DFT results

According to r²SCAN, samarium palladium silicide (SmPdSi) (Pnma) has an E above hull of 36 meV atom⁻¹, a DOS at E_F of 0.56 per eV per atom, a band value of the electronic specific heat coefficient of 3.99 mJ/(mol K²) and a crystal density of 8.04 g/cm³. According to r²SCAN, strontium calcium gallium nitride (SrCaGa2N2) (P4mm) has an E above hull of 50 meV atom⁻¹, a cohesive energy (E_coh) of 3.95 eV atom⁻¹, a DOS at E_F of 0.16 per eV per atom, a band value of the electronic specific heat coefficient of 2.34 mJ/(mol K²) and a crystal density of 4.72 g/cm³. According to r²SCAN, LaMnAs2 (P4/nmm) has an E above hull of 96 meV atom⁻¹, a cohesive energy (E_coh) of 4.27 eV atom⁻¹, a DOS at E_F of 0.38 per eV per atom, a band value of the electronic specific heat coefficient of 3.56 mJ/(mol K²) and a crystal density of 6.47 g/cm³. According to PBEsol+DMFT, Fe6AlGa (Amm2) has a linear specific heat coefficient γ of 156.32 mJ/(mol K²). At the r²SCAN+rVV10 level, Ba2TiS4 (Pnma) shows a constant-volume heat capacity (Cv, 50 K) of 65.1 J/(mol K), a constant-volume heat capacity (Cv, 100 K) of 111.3 J/(mol K), a constant-volume heat capacity (Cv, 200 K) of 146.3 J/(mol K), a constant-volume heat capacity (Cv, 298 K) of 159.6 J/(mol K), a constant-volume heat capacity (Cv, 600 K) of 170.1 J/(mol K) and a constant-volume heat capacity (Cv, 1000 K) of 172.9 J/(mol K). According to PET-OMat, harmonic, at constant volume, on a structure that the potential relaxed and DFT didn't, NiCoMoS4 (I-42d) has a MLIP harmonic C_V(298 K) of 151.9 J/(mol K). According to r²SCAN, the Ni-Rh-Cu compound Ni2RhCu2 (C2/m) has an E above hull of 62 meV atom⁻¹, a cohesive energy (E_coh) of 4.45 eV atom⁻¹, a DOS at E_F of 0.96 per eV per atom, a band value of the electronic specific heat coefficient of 11.35 mJ/(mol K²) and a crystal density of 9.91 g/cm³. At the r²SCAN level, zirconium zinc silicide (Zr5Zn4Si4) (I4/m) shows an E above hull of 82 meV atom⁻¹, a cohesive energy (E_coh) of 4.72 eV atom⁻¹, a DOS at E_F of 0.32 per eV per atom, a band value of the electronic specific heat coefficient of 9.9 mJ/(mol K²) and a crystal density of 6.25 g/cm³. At the r²SCAN level, Sc4GeTe3 (I4/mmm) shows an E above hull of 49 meV atom⁻¹, a cohesive energy (E_coh) of 4.58 eV atom⁻¹, a DOS at E_F of 0.48 per eV per atom, a band value of the electronic specific heat coefficient of 9.04 mJ/(mol K²), a crystal density of 5.38 g/cm³ and a spin-orbit-corrected formation energy per atom of -1.227 eV atom⁻¹. According to r²SCAN, the Ba-Pd-Cu-Sn compound Ba2Pd4CuSn3 (P-4m2) has an E above hull of 59 meV atom⁻¹, a cohesive energy (E_coh) of 4.03 eV atom⁻¹, a DOS at E_F of 0.51 per eV per atom, a band value of the electronic specific heat coefficient of 12.1 mJ/(mol K²), a crystal density of 7.91 g/cm³ and a spin-orbit-corrected formation energy per atom of -0.616 eV atom⁻¹. At the r²SCAN level, bismuth magnesium zirconium oxide (BiMg2ZrO6) (R3) shows a constant-volume heat capacity (Cv, 50 K) of 23 J/(mol K), a constant-volume heat capacity (Cv, 100 K) of 72 J/(mol K), a constant-volume heat capacity (Cv, 200 K) of 156 J/(mol K), a constant-volume heat capacity (Cv, 298 K) of 197 J/(mol K), a constant-volume heat capacity (Cv, 600 K) of 234 J/(mol K) and a constant-volume heat capacity (Cv, 1000 K) of 244 J/(mol K). According to PBEsol+DMFT, the Zr-Fe-Co compound Zr4FeCo3 (I4/mmm) has a linear specific heat coefficient γ of 41.160 mJ/(mol K²).